- AgSnAsS4 (space group Imma): DFT (r2SCAN) (remark: has imaginary modes; without LO-TO splitting) ω_max(Γ) 336 cm-1
- Cu₂HgBrCl₂I (space group P1, No. 1), (001) in-plane biaxial strain of -0.8%: hybrid DFT (HSE06) (remark: without LO-TO splitting) ω_max(Γ) 216 cm-1
- CoPtNi₆Si₈ (space group Pm, No. 6): PET-OMat-S (machine-learned potential) (remark: without LO-TO splitting) ω_max(Γ) 432 cm-1
- HfMoSi₂C₄ (space group P3m1, No. 156), (0001) in-plane biaxial strain of +2%: DFT (PBEsol) (remark: without LO-TO splitting) ω_max(Γ) 869 cm-1
- IrNi (space group I4₁/amd, No. 141): DFT (PBEsol) (remark: without LO-TO splitting) ω_max(Γ) 256 cm-1
- Ca₃PbF₈ (space group Pm3̄m, No. 221): DFT (PBEsol) (remark: without LO-TO splitting) ω_max(Γ) 390 cm-1
- Ca₂La₄Sn₂PN (space group I4/mmm, No. 139): DFT (PBEsol) (remark: without LO-TO splitting) ω_max(Γ) 362 cm-1
- Cu2HgBr2I2 (space group P1): hybrid DFT (HSE06) (remark: without LO-TO splitting) ω_max(Γ) 147 cm-1
- MgRh5 (space group R32): PET-OMat-S (machine-learned potential) (remark: without LO-TO splitting) ω_max(Γ) 295 cm-1
- hexagonal close-packed Ru, +3% axial strain in the [112̄0] direction: vdW-DF3-opt2 (remark: without LO-TO splitting) ω_max(Γ) 261 cm-1
- K₆AgAuO₂ (space group P6̄m2, No. 187): DFT (r2SCAN) (remark: without LO-TO splitting) ω_max(Γ) 394 cm-1
- Zr4N (space group Cmmm): DFT (PBEsol) (remark: without LO-TO splitting) ω_max(Γ) 526 cm-1
- Cu₃AuAl₄ (space group P4/mmm, No. 123): PET-OMat-S (machine-learned potential) (remark: doubtful: it relaxed to a cell whose proportions differ from the given one's by over 8%; without LO-TO splitting) ω_max(Γ) 268 cm-1
- InVSe₂ (space group P6̄m2, No. 187), [0001], [11̄00] shear strain component = +0.75%: hybrid DFT (HSE06) (remark: without LO-TO splitting) ω_max(Γ) 400 cm-1
- ordered Hf₀.₅Zr₀.₅Sb₀.₅P₀.₅ (space group R3m, No. 160): DFT (PBEsol) (remark: without LO-TO splitting) ω_max(Γ) 385 cm-1
- Ag₂HgGeS₃Te (space group Cm, No. 8), (001) in-plane biaxial strain of +1.5%: DFT (r2SCAN) (remark: without LO-TO splitting) ω_max(Γ) 359 cm-1